DFT results

Ba3Ca2Au4Zn2 in P-3m1 was studied in r²SCAN, where its formation energy equals -0.61 eV/atom. Within r²SCAN, NiPt in R-3m is found to have an avg. Im ε_inter for λ from 800 to 2500 nm of 45. Nb3Ir4Zn in P4/mmm was studied in r²SCAN, where its density of states at the Fermi energy equals 0.76 per eV per atom. Within r²SCAN+U+rVV10 shifted to the HSE06 gap, Co(NO3)2·2H2O in P2_1/c is found to have a photon energy hν at the 1 per micron onset of direct absorption of 4.52 eV, a computed blueshift of the absorption onset from the bandgap of 0.18 eV, a photon energy hν at the 10 per micron onset of direct absorption of 5.02 eV, a direct-transition absorption coefficient α(589 nm) of 0.00 per μm and an ideal PCE at 0.5 μm absorber thickness (direct transitions only) of 0.0 %. Mg on Li's site in KLi4NbO5 in P-1 (site 2i at 0.16 -0.0 0.38) was studied in r²SCAN with HSE06 band edges (remark: further charges may be stable), where its FWHM at 300 K of the luminescence from hole capture by a centre of charge 0 equals 0.58 eV. Within r²SCAN+rVV10, a trigonal CaSb2O6(10-12)/tetragonal ZnGa2S4(100) stack is found to have a work of separation W_sep of 0.659 J/m^2, a shortest nearest-neighbour distance across the interface of 1.90 angstrom and an interface dipole (ID) of -1.10 eV. Within HSE06, BaZrN2 in P4/nmm is found to have a net spin moment of 0.00 μB/atom. Bi4Nb2O11 in P-1 was studied in r²SCAN, where its K0 equals 78 GPa. Within r²SCAN, Ag2Zn2Ga3 in C2/m is found to have an interband ε2 at 3 eV of 11 and an interband ε2 at 5 eV of 2.8. Cs3PdBr5 in P4/mbm was studied in r²SCAN+rVV10, where its energy above the ground-state hull equals 26 meV atom⁻¹, its cohesive energy equals 3.09 eV/atom and its crystallographic density Dx equals 4.33 g/cm^3. A boron-on-nitrogen antisite defect next to a substitutional carbon impurity at the nitrogen site in hexagonal boron nitride was studied in PBE0 (remark: B_N–C_N(-3) may not be converged), where its pairing energy ((B_N-C_N)³⁻ formed from B_N²⁻ + C_N¹⁻, isolated defects minus complex) equals -1.83 eV. Within r²SCAN, BaNiGa6 in P4/mmm is found to have a volume-normalised absorption cross-section of a small spherical particle in water over 400–700 nm of 12 μm²/μm³ and a volume-normalised absorption cross-section of a small spherical particle in water over 700–1350 nm of 5.8 μm²/μm³.